First-principles data

Cr1 Fe8 O16 Zn3 (C222, no. 21) by PBE+U (remark: another spin order may be lower) -> total magnetic moment 36.01 μB per formula unit